Simulation summary

GaGdSb2 (P6/mmm); PBE+U; unit cell volume 631.7 Å³; number of atoms in the cell 24
TlLuSe2 (R-3m); r2SCAN+rVV10; unit cell volume (hexagonal axes, Z = 6) 664.6 Å³; volume per atom 27.69 Å³
CoCrGe (P63/mmc); r2SCAN meta-GGA; cell volume V (6 atoms) 75.39 Å³; volume per atom 12.57 Å³
SnGeSi10 (Pm); DFT (PBEsol); conventional cell volume 255.9 Å³; number of atoms in the cell 12; volume per atom 21.33 Å³
InLuTe (P4/nmm); r2SCAN+rVV10; cell volume (6 atoms) 159.6 Å³
Ru4Nb3Zr (Pmmm); r2SCAN meta-GGA; conventional cell volume 129.5 Å³; number of atoms in the cell 8
BiY2O5 (P-1); r2SCAN+rVV10; cell volume 458.9 Å³; number of atoms in the cell 32
Zn2Ba3LiSi3 (P-62m); r2SCAN+rVV10; unit cell volume (Z = 1) 243.8 Å³
InAuCuLa (F-43m); r2SCAN meta-GGA; volume of the conventional unit cell (Z = 4) 349.6 Å³; volume per atom 21.85 Å³
Ba4MgRe2O12 (R3m); r2SCAN meta-GGA; unit-cell volume (hexagonal axes, Z = 3) 815.7 Å³
Au3Pd4Ni (I4/mmm); r2SCAN meta-GGA; conventional cell volume (16 atoms) 247.8 Å³; volume per atom 15.49 Å³
RbCd4P2Bi (R-3m); DFT (PBEsol); conventional cell volume (hexagonal axes, Z = 3) 655.8 Å³
Ta2MoTe6 (P-6m2); r2SCAN+rVV10; unit cell volume 250.0 Å³; number of formula units Z 1
Al3MgSr (I-4m2); r2SCAN meta-GGA; unit cell volume (10 atoms) 235.9 Å³
Ga2TeS (C2/m); PET-OMAD-S+D3(BJ) (machine-learned potential); unit cell volume 394.8 Å³; number of formula units Z 4
NiGeSi (F-43m); r2SCAN meta-GGA; conventional cell volume (Z = 4) 169.8 Å³